First-principles data

We ran DFT-PBEsol on NiSi [Pmmn, orthorhombic] and found that its unit-cell volume (4 atoms) is 45.23 Å³.

When Pt2B [P63/mmc] is calculated with DFT-PBEsol, the cell volume is 75.26 Å³ and the number of formula units Z is 2.

We ran rev-vdW-DF2 on Mg3ZnSi2O8 [P-3m1, trigonal] and found that its cell volume is 148.2 Å³ and its number of atoms in the cell is 14.

We ran BEEF-vdW on Y2CuAgC [P4/mmm] and found that its cell volume (5 atoms) is 96.59 Å³.

We ran r²SCAN+D3(BJ) on TaNb3Se2 [P4mm] and found that its conventional cell volume is 112.4 Å³ and its number of formula units Z is 1.

When SnNS [P21/c, monoclinic] is calculated with r²SCAN+rVV10, the conventional cell volume is 299.5 Å³ and the number of atoms in the cell is 12.

When Cu4W5O17 [P-1, triclinic] is calculated with DFT-HSE06, the unit-cell volume is 658.3 Å³, the number of atoms in the cell is 52 and the volume per atom is 12.66 Å³.

When PbMgS2 [R-3m, rhombohedral] is calculated with DFT-HSE06, the cell volume (hexagonal axes, 12 atoms) is 263.4 Å³.

We ran DFT-PBEsol on PbRuO3 [Pm-3m] and found that its unit-cell volume is 60.66 Å³ and its number of atoms in the cell is 5.

We ran DFT (LDA) on Zr3NbO8 [P-43m] and found that its unit cell volume is 127.5 Å³ and its number of atoms in the cell is 12.

We ran DFT-r2SCAN on Cu3VSTe3 [R3m, rhombohedral] and found that its unit cell volume (hexagonal axes, 24 atoms) is 579.2 Å³ and its volume per atom is 24.13 Å³.

When MgPd5Ag2 [I4/mmm, tetragonal] is calculated with DFT-r2SCAN, the volume of the unit cell (Z = 2) is 249.5 Å³.

We ran DFT-r2SCAN on 2H-AuAlO2 [P63/mmc, hexagonal] and found that its unit cell volume is 89.04 Å³ and its number of formula units Z is 2.

When Bi2O2ICl [P4mm, tetragonal] is calculated with r²SCAN+rVV10, the volume of the unit cell is 129.3 Å³ and the number of atoms in the cell is 6.

We ran DFT-PBEsol on HfCr2N [Cmmm, orthorhombic] and found that its volume of the conventional unit cell (Z = 2) is 96.16 Å³.

We ran rev-vdW-DF2 on AlBNAs [P3m1] and found that its unit cell volume is 167.6 Å³ and its number of atoms in the cell is 12.

When Nb2Se5 [Cmmm] is calculated with SevenNet-l3i5 (machine-learned potential), the unit cell volume (14 atoms) is 424.9 Å³ and the volume per atom is 30.35 Å³.

We ran DFT-r2SCAN on Hf2ZrTiN4 [C2/m, monoclinic] and found that its cell volume V is 179.8 Å³ and its number of formula units Z is 2.

When AgNbO3 [R-3, rhombohedral] is calculated with DFT-r2SCAN, the cell volume (hexagonal axes, 30 atoms) is 404.6 Å³ and the volume per atom is 13.49 Å³.

We ran DFT-PBEsol on CuGeAsSe [R3m] and found that its unit-cell volume (hexagonal axes) is 258.1 Å³ and its number of formula units Z is 3.

When Li7In3O8 [P-3m1] is calculated with DFT-r2SCAN, the unit-cell volume (Z = 1) is 180.5 Å³ and the volume per atom is 10.03 Å³.

When Ge3MoO6 [P-1, triclinic] is calculated with r²SCAN+U+rVV10, the unit-cell volume is 296.6 Å³ and the number of atoms in the cell is 20.

We ran PET-MAD-S 1.6 (machine-learned potential) on Sr6SeTe3S2 [C2] and found that its volume of the unit cell (Z = 2) is 789.7 Å³ and its volume per atom is 32.90 Å³.

When Mg2HgS3 [P3m1, trigonal] is calculated with MACE-MPA-0 (machine-learned potential), the conventional cell volume (12 atoms) is 294.3 Å³ and the volume per atom is 24.52 Å³.